{"compound": "K₂Sb₂Se₆U", "space_group": "C2/m", "method": "r2SCAN+rVV10 shifted to the HSE06 gap", "theoretical absorption onset relative to the band gap [eV]": 0.59, "direct absorption onset at α = 10 μm⁻¹ [eV]": 3.14, "direct-transition absorption coefficient α(589 nm) [per μm]": 0.32, "photovoltaic efficiency limit of a 0.5 μm film from direct optical transitions [%]": 11.4}